When C10H16Cl4Se (C2/c) is calculated with r²SCAN+rVV10, the electron mass (at 8° from c) is 39 m_e and the electron mass (at 8° from the normal to the bc plane) is 50 m_e.